Computed values

Calculations on hexagonal TcIr<sub>3</sub> [P6<sub>3</sub>/mmc] with r2SCAN meta-GGA yield a computed band gap of 0.00 eV.
With HSE06 hybrid DFT, we obtain for monoclinic LuYO<sub>2</sub>(O<sub>2</sub>) [Cm] a computed band gap of 5.88 eV.